{"formula": "FeAs2", "sg": "Pnnm", "xc": "r²SCAN", "electron polaron coupling constant α": 0.372, "binding energy of the electron polaron [meV]": 15, "m*_pol (electron) [m0]": 1.4, "average energy of the polar longitudinal-optic modes [meV]": 41}